DFT results

[mBEEF] intermetallic PtAg5 [Cmmm]: cell volume V = 201.8 Å³, number of formula units Z = 2, volume per atom = 16.82 Å³
[PET-OMat (a learned potential that was trained on PBE), at its own relaxed structure and not DFT's] V5Si3 (vanadium silicide) [I4/mcm]: cell volume (Z = 4) = 419.5 Å³
[r2SCAN+D3(BJ)] MgCd3Te4 (magnesium cadmium telluride) [R3m]: cell volume (hexagonal axes) = 822.1 Å³, number of formula units Z = 3
[HSE] SrMnSnSb (strontium manganese tin antimonide) [Cmcm]: unit cell volume = 471.2 Å³, number of atoms in the cell = 16
[r²SCAN] Ga2HfTaN5 (gallium hafnium tantalum nitride) [Pm]: conventional cell volume = 828.0 Å³, number of atoms in the cell = 72
[r²SCAN] La2AgP2O [C2/m]: conventional cell volume (24 atoms) = 509.3 Å³, volume per atom = 21.22 Å³
[MACE-MPA-0 (machine-learned potential)] intermetallic Mg3Ag [Immm]: volume of the conventional unit cell (8 atoms) = 163.2 Å³
[B3LYP] CdSc2O4 (cadmium scandium oxide) [P-42m]: unit cell volume (7 atoms) = 118.7 Å³